First-principles data

According to LDA, CuInNi [P3m1, No. 156] has a conventional cell volume (6 atoms) of 80.29 Å³ and a volume per atom of 13.38 Å³.
At the r²SCAN level, InSbSn [P3m1, No. 156] shows a conventional cell volume of 87.81 Å³ and a number of atoms in the cell of 3.
At the MACE-MPA-0 (machine-learned potential) level, Nb₆O₁₆Pb [Amm2, No. 38] shows a conventional cell volume (46 atoms) of 630.3 Å³ and a volume per atom of 13.70 Å³.
According to r²SCAN, B₂CNi₂Pr [I4/mmm, No. 139] has a conventional cell volume (Z = 2) of 136.9 Å³.